Calculated properties

LaMnCo2 (R-3m) by optB86b-vdW → density of states within about 0.2 eV of the Fermi level 1.335 states/eV per atom, mean Fermi velocity 2.124 10⁵ m/s, spin polarisation near the Fermi level -51.94 %, largest spin moment on one atom 2.536 μB